Simulation summary

With diffusion Monte Carlo on cohesion (with LDA's fixed nodes), we obtain for tetragonal Cs₃SI [P4/nmm] a cohesive energy by diffusion Monte Carlo of 2.76 eV per atom.